First-principles data

With r2SCAN, we obtain for trigonal Ga7 In2 in P-31m an E$_{form}$ of 0.10 eV/atom.